Within r²SCAN, CuAu-type CuInS2 is found to have a large-polaron binding energy for holes of 17 meV and a binding energy E_b of the Frohlich electron polaron of 6 meV.

Within r²SCAN, tetragonal Ag2CdSiS4 (space group I-42m) is found to have a large-polaron binding energy for holes of 46 meV and a binding energy E_b of the Frohlich electron polaron of 19 meV.